First-principles data

With r²SCAN, we obtain for NiAu2Zn3 (space group P4/mmm) a cell volume of 85.68 Å³ and a number of atoms in the cell of 6. With HSE06, we obtain for GaSc2KO5 (space group P63/mmc) a cell volume of 220.1 Å³ and a number of formula units Z of 2. Calculations on Nb2TiN3 (space group P-6m2) with LDA yield a cell volume (6 atoms) of 60.15 Å³ and a volume per atom of 10.03 Å³. With TM, we obtain for MnAl6 (space group Cmcm) a cell volume (Z = 4) of 413.8 Å³ and a volume per atom of 14.78 Å³. With r²SCAN+D3(BJ)-ATM, we obtain for C (space group Fd-3m) a cell volume (8 atoms) of 44.95 Å³ and a volume per atom of 5.619 Å³. Calculations on ScNi4P3 (space group Amm2) with r²SCAN yield a cell volume (16 atoms) of 201.3 Å³. Calculations on Cl2O (space group I41/amd) with vdW-DF3-opt2 yield a cell volume (Z = 8) of 487.0 Å³ and a volume per atom of 20.29 Å³. Calculations on ordered Cd0.5Zn0.5Te (space group P-4m2) with PBEsol+SOC yield a cell volume (4 atoms) of 124.0 Å³. Calculations on Fe2LaAs2 (space group P3221) with GGA-PBE yield a cell volume of 278.9 Å³ and a number of formula units Z of 3. Calculations on Zn3HgSeTeS2 (space group Pmm2) with GGA-PBEsol yield a cell volume of 186.6 Å³, a number of formula units Z of 1 and a volume per atom of 23.32 Å³. With PET-OMat-S (machine-learned potential), we obtain for FeAu9Zn2 (space group P4/mmm) a cell volume of 205.0 Å³, a number of atoms in the cell of 12 and a volume per atom of 17.08 Å³. With PET-OMat-S (machine-learned potential), we obtain for SnFCl (space group P4/nmm) a cell volume of 121.7 Å³, a number of atoms in the cell of 6 and a volume per atom of 20.28 Å³. Calculations on CuHf3V8O24 (space group P-1) with HSE06 yield a cell volume (Z = 1) of 483.8 Å³. With r²SCAN+D4, we obtain for 1T-VSe2 (space group P-3m1) a cell volume (Z = 1) of 62.25 Å³ and a volume per atom of 20.75 Å³. Calculations on YbNi2Si2 (space group I4/mmm) with N12 yield a cell volume (10 atoms) of 142.3 Å³ and a volume per atom of 14.23 Å³. With r²SCAN, we obtain for TaPt2 (space group Immm) a cell volume (Z = 2) of 94.74 Å³.